Formula  Space group  Theory  E_f [eV per atom]
LiNbO3-type FeGaO3  R3c  r2SCAN meta-GGA  -1.8